{"compound": "film of TiN(001) on brookite-type TiO2(110)", "method": "r2SCAN+rVV10", "film–substrate separation [Å]": 1.96}
{"compound": "LaCoN3", "space_group": "P-1", "method": "r²SCAN", "C44 [GPa]": 39.2, "C55 [GPa]": 60.5, "C66 [GPa]": 37.4, "C14 [GPa]": 3.7, "C15 [GPa]": -60.0, "C16 [GPa]": -1.2}
{"compound": "MgSc2V2O8", "space_group": "C2", "method": "r2SCAN+U", "TC [K]": 9.1, "T_MFA [K]": 21, "Curie–Weiss temperature [K]": 21, "spin wave (SW) bandwidth WSW [meV]": 20, "stiffness constant D in the magnon dispersion E = Dq² [meV Å²]": 12, "A_exch [pJ/m]": 0.06}
{"compound": "Li5Pd6Ge", "space_group": "Cmmm", "method": "r²SCAN", "density of electronic states at εF [per eV per atom]": 0.21}
{"compound": "NaV3(PO4)3", "space_group": "Ima2", "method": "r2SCAN+U", "Curie–Weiss temperature [K]": 96}
{"compound": "LaAu3", "space_group": "Fm-3m", "method": "HSE06", "calculated electronic band gap [eV]": 0.00}
{"compound": "KCuPuTeS2", "space_group": "P21/m", "method": "r2SCAN+rVV10", "DOS-weighted average of E − EF over occupied Pu 5f states [eV]": -1.48, "number of electrons in occupied 5s states per Te atom": 1.8, "DOS-weighted average of E − EF over occupied Te 5s states [eV]": -10.96, "number of electrons in occupied 5p states per Te atom": 4.6, "DOS-weighted average of E − EF over occupied Te 5p states [eV]": -2.38, "number of electrons in occupied 3p states per S atom": 4.6}
{"compound": "Mg2Ag3Ga8", "space_group": "C2/m", "method": "r²SCAN", "atomic volume [Å3/atom]": 19.0}
{"compound": "AgMgCl4", "space_group": "P2_1/c", "method": "r2SCAN+rVV10", "hole effective mass along the a axis [m0]": 2.9, "hole effective mass along [010] [m0]": 3.1, "effective hole mass along the ab-plane normal [m0]": 16}
{"compound": "LaYSbO2", "space_group": "I4mm", "method": "r²SCAN", "reflectivity at 450 nm [%]": 17, "reflectivity at 550 nm [%]": 10, "reflectivity at 633 nm [%]": 47, "reflectivity at 650 nm [%]": 52}
{"compound": "rhodium sesquioxide", "space_group": "R-3c", "method": "MS2", "atomic volume [Å3/atom]": 10.6}
{"compound": "ScInN2", "space_group": "R3m", "system": "Si substitutional on N (SiN) (site 1 of 8), 1 in every 24 substituted", "method": "PBEsol", "remark": "doubtful", "total spin moment ms of the cell [μ_B]": 0.170, "largest local spin magnetic moment μ_spin [μ_B]": 0.042}
{"compound": "Ba3As2P", "space_group": "P-62m", "system": "electrons as charge carriers", "method": "HSE06 with spin–orbit coupling", "highest power factor normalised by the relaxation time at 600 K with a Seebeck coefficient of magnitude no less than 100 microvolts per K [×10¹⁰ W/(m K² s)]": 15}
{"compound": "MgY2ScO", "space_group": "P4/mmm", "method": "HSE06", "formation enthalpy [eV/atom]": -1.25}
{"compound": "Cs3LaPu2S6", "space_group": "C2/m", "method": "r2SCAN+rVV10", "calculated electronic band gap [eV]": 0.75}
{"compound": "iron(III) phosphite", "space_group": "P6_3/m", "system": "calculated at 300 K", "method": "r2SCAN+U", "volumetric heat capacity at constant volume [MJ/(m³ K)]": 1.98}
{"compound": "CsNaCrCl6", "space_group": "P312", "method": "r²SCAN", "softest optical mode frequency at q = 0 (negative if unstable) [cm-1]": -405.4}
{"compound": "Mg2In8Bi", "space_group": "P4/mmm", "method": "r²SCAN", "density of electronic states at εF [per eV per atom]": 0.41}
{"compound": "WNi2", "space_group": "Immm", "method": "r²SCAN", "W 5d projected DOS at the Fermi level (states/eV per W atom)": 0.66, "Ni 3d projected DOS at the Fermi level (states/eV per Ni atom)": 0.46}
{"compound": "alpha-SnO", "space_group": "P4/nmm", "method": "r²SCAN", "net magnetization [μB per atom]": 0.00}
{"compound": "HgCdTe2", "space_group": "R3m", "system": "mobile holes (h⁺)", "method": "r2SCAN with spin–orbit coupling", "remark": "The undoped crystal's own electrons and holes change the coefficient by 10 μV/K or more up to 10¹⁹ per cm³ at 300 K, up to 10¹⁹ at 600 K and up to 10²⁰ at 900 K, and the second set's often at heavier doping and lower temperature too. Those values, of which some even have their sign reversed, hang on the gap, and on giving electrons and holes the same relaxation time. r2SCAN can close a real gap. HSE06 gives these bands a gap of 0.32 eV", "Seebeck coefficient at 900 K and a carrier concentration of 1e+18 cm⁻³ [μV K⁻¹]": -56, "Seebeck coefficient at 900 K and a carrier concentration of 1e+19 cm⁻³ [μV K⁻¹]": 33, "Seebeck coefficient at 900 K and a carrier concentration of 1e+20 cm⁻³ [μV K⁻¹]": 196, "Seebeck coefficient at 900 K and a carrier concentration of 1e+21 cm⁻³ [μV K⁻¹]": 82}
{"compound": "C24H22N8O8Zn", "space_group": "P-1", "method": "r2SCAN+rVV10", "electric field gradient Vzz at Zn [×10²¹ V/m²]": -7.72, "ηQ(Zn)": 0.72, "abs(CQ) for Zn [MHz]": 22.8, "highest Zn NQR frequency [MHz]": 6.31}
{"compound": "nickel metasilicate", "space_group": "C2/c", "method": "r2SCAN+U", "average on-site IFC (Ni) [N/m]": 201, "average on-site IFC (Si) [N/m]": 735, "average on-site IFC (O) [N/m]": 337}
{"compound": "NiIn2Se4", "space_group": "P1", "method": "r2SCAN+rVV10", "constant-volume specific heat (Cv, 298 K) [J g⁻¹ K⁻¹]": 0.276}